First-principles data

crystal, space group, case, method, remark, result, expt.
Mn4RuCo3, No. 47, "Ag replacing Ru, 1 in 4", GGA-PBEsol, -, density of states N(E) averaged over approximately EF ± 0.4 eV 0.919 states/eV per atom; DOS spin polarization near EF 59.92 %; net spin magnetic moment per cell 62.26 μB; largest on-site spin moment 2.857 μB, -
WRuPt4, No. 12, -, r2SCAN meta-GGA, "metallic, and in good metals electrons carry most of the heat", "K/G 2.21; longitudinal sound velocity 4.91 km s⁻¹; transverse sound velocity 2.61 km s⁻¹; mean sound speed 2.91 km s⁻¹; θD 352 K; κph,min 0.93 W/m-K", -
Hg2ZnCdS4, No. 6, 2 + 2 superlattice, r2SCAN meta-GGA, -, volume per atom 24.2 Å³/atom, -
Sr2NbN3, No. 15, "S replacing N, site 8f at 0.17 0.34 0.37", r2SCAN with HSE06 band edges, -, (+1/0) defect level above the top of the valence band 2.38 eV; (0/−1) defect level above the top of the valence band 2.82 eV, -
C32H30CoN2O10, No. 2, -, r2SCAN+rVV10, -, elastic tensor component C45 -1.6 GPa; elastic tensor component C46 1.2 GPa; elastic tensor component C56 0.4 GPa, -
A-type lanthana, -, complex formed by Al replacing La and N replacing O, HSE06 hybrid DFT, the host may rearrange around N_O(+2), E_bind (isolated defects minus complex) for Al_La^{×} + N_O^{••} → (Al_La–N_O)^{••} 0.94 eV, -
TiAl(101)/HfO2(001) (tetragonal zirconia type), -, -, r2SCAN+rVV10, -, interface spacing 1.20 angstrom, -
Na3NiO3, No. 2, -, r2SCAN+U shifted to the HSE06 gap, -, index of refraction at 53° to the a-axis for a wavelength of 589 nm 1.70; index of refraction at 38° to the a-axis for a wavelength of 589 nm 1.91; refractive index at 589 nm in a direction 28° from the b axis 2.01, -
Sr2PtN2, No. 139, -, r2SCAN meta-GGA, -, arithmetic mean of the phonon frequencies 238 1/cm; equivalent Debye temperature for the first phonon frequency moment 457 K; widest phononic band gap 271 1/cm; zero-point vibrational energy (ZPVE) 44.3 meV/atom; specific heat at constant volume at 298 K 0.272 J/g·K, -
valentinite (antimony(III) oxide), -, -, MACE-MPA-0 (machine-learned potential), doubtful: it includes the strain energy of another functional's geometry, E_form -1.48 eV per atom, "formation enthalpy = -165.4 kcal/mol, or -1.434 eV/atom (I, orthorhombic, 298 K)"
"GaAsSb (Sb content 93.75%)/AlGaSb (Al content 18.75%) heterojunction, (001) orientation, at the in-plane lattice constant of GaSb", -, -, HSE06 with spin–orbit coupling, -, CBO (Al0.1875Ga0.8125Sb relative to GaAs0.0625Sb0.9375) 0.225 eV; VBO (GaAs0.0625Sb0.9375 relative to Al0.1875Ga0.8125Sb) 0.075 eV; theoretical band gap of GaAs0.0625Sb0.9375 0.500 eV; theoretical band gap of Al0.1875Ga0.8125Sb 0.800 eV, -
ScRuAl5, P4/mmm, "Pt substituting for Ru, 1 in 4", PET-OMat-S (machine-learned potential), -, energy of substitution -0.95 eV, -